Simulation summary

| Formula | Space group | Method | Result |
|---|---|---|---|
| wolframite-type NiWO₄ | - | r²SCAN+U | elastic stiffness C11 245 GPa; elastic stiffness C12 130 GPa; elastic stiffness C13 122 GPa; elastic stiffness C22 269 GPa; elastic stiffness C23 120 GPa; elastic stiffness C33 331 GPa |
| Ir₂Se₃ | R-3c | r2SCAN meta-GGA | electron mass m* in the basal (ab) plane 0.87 mₑ; electron effective mass along the c axis 1.1 mₑ |